Crystal  Symmetry  Functional  Remark  Result
S  P3121  DFT-LDA  doubtful: it relaxed to a cell whose proportions differ from the given one's by over 8%  conventional cell volume (3 atoms) 62.72 Å³; volume per atom 20.91 Å³
rhombohedral ZnGePAs  R3m, no. 160  r²SCAN+SOC  -  conventional cell volume (hexagonal axes, 12 atoms) 256.6 Å³
Li2GeSe3  Cc  r²SCAN  -  conventional cell volume (Z = 4) 570.4 Å³
orthorhombic Hg2Zn2MgTe5  Imm2, no. 44  HSE  -  conventional cell volume (20 atoms) 647.9 Å³